Compound; Symmetry; Functional; Density [g/cm³]; Energy above competing phases [meV/atom]; Cohesive energy [eV/atom]
HfRb2Se3; C2/m; r2SCAN+rVV10; 5.38; 43; 4.27